DFT results

compound	space group	method	result
GdAs	Fm-3m	rVV10	volume of the conventional unit cell 208.2 Å³; number of formula units Z 4
Cs₂Tm₂US₆	C2/m	r2SCAN+rVV10	volume of the conventional unit cell (22 atoms) 669.2 Å³
NbTiSi₂	Amm2	PBEsol	volume of the conventional unit cell (Z = 2) 118.4 Å³
TiAlO₃	R3c	PBEsol	volume of the conventional unit cell (hexagonal axes) 284.4 Å³; number of formula units Z 6
Sr₂RuGa	R3m	PBEsol	volume of the conventional unit cell (hexagonal axes) 380.8 Å³; number of formula units Z 3
BiScO₄	P2/c	HSE06	volume of the conventional unit cell 149.9 Å³; number of formula units Z 2; volume per atom 12.49 Å³
chalcopyrite magnesium germanium arsenide	-	r2SCAN+rVV10	volume of the conventional unit cell (16 atoms) 390.7 Å³; volume per atom 24.42 Å³
hafnium germanate (HfGeO₄)	I-4m2	PBE	volume of the conventional unit cell 152.9 Å³; number of atoms in the cell 12
full-Heusler Co₂TiGa	-	r2SCAN	volume of the conventional unit cell (Z = 4) 197.8 Å³
molybdenum tetrachloride (MoCl₄)	C2/m	r2SCAN+rVV10	volume of the conventional unit cell (Z = 4) 454.0 Å³; volume per atom 22.70 Å³
cubic perovskite CsCdF3	Pm-3m	r2SCAN+rVV10	volume of the conventional unit cell (Z = 1) 88.91 Å³
TiRuAl2	F-43m	r2SCAN	volume of the conventional unit cell 228.9 Å³; number of formula units Z 4; volume per atom 14.31 Å³